MgH2 in C2/m / HSE06 / ΔHf -0.18 eV per atom; vs experiment: MgH2 (phase not stated): formation enthalpy = -76 kJ/mol (from standard enthalpy of decomposition to metal and H2)
MnAsO4 in P-1 / r2SCAN+U / density 4.24 g/cc / decomposition energy (negative if stable) 35 meV per atom